compound  symmetry  theory  formation energy [eV/atom]
Cs4Zn4As3P  Imm2  PBEsol  -0.41
Sm3Y2Pt2Bi  I-42m  r2SCAN  -1.01